First-principles data

Hf3In2N2 in C2/m by r2SCAN meta-GGA -> cell volume (14 atoms) 229.0 Å³, volume per atom 16.36 Å³